Crystal & Space group & Method & Elastic constant C13 [GPa] & Elastic constant C33 [GPa] & Elastic constant C44 [GPa] & Poisson's ratio (Hill average) & Longitudinal speed of sound in a polycrystal [km/s] & Transverse speed of sound in a polycrystal [km/s] \\
\hline
Al6N5Sb & R3 & DFT (r2SCAN) & 85.13 & 279.2 & 72.67 & 0.273 & 8.147 & 4.554 \\